Calculated properties

formula, symmetry, method, result
"hexagonal Cr2AlC(0001)/cubic ZnS(110), fit 3", -, r2SCAN+rVV10, shortest film–substrate distance 2.26 Å; interface dipole barrier 0.385 eV
CuGaI2Br2, C2, r2SCAN+rVV10, effective mass of electrons 0.76 mₑ